Simulation summary

formula, functional, remark, dens. [g cm⁻³]
amorphous 18.3Ta2O5·36.7TiO2·20.1SiO2·24.9TeO2, r2SCAN+rVV10, a learned potential made the glass, 5.18